DFT results

With r2SCAN+rVV10, we obtain for P3221 SiO2(10-10) on P42/mnm ZnF2(101) a shortest distance across of 1.63 Å. Calculations on Pm-3m ZrRu(110) on Pnma YScO3(001) with r2SCAN+rVV10 yield a shortest distance across of 2.06 Å and an interface dipole of 1.29 eV. Calculations on AlInAs<sub>2</sub>(112) [zincblende (110)] on a MgAl<sub>2</sub>O<sub>4</sub>(100) substrate, fit 4 with r2SCAN+rVV10 yield a shortest distance across of 1.74 Å. Calculations on P63/mmc AuSn(10-11) on I4/mmm CaO2(001) with r2SCAN+rVV10 yield a shortest distance across of 1.95 Å and an interface dipole of 0.50 eV.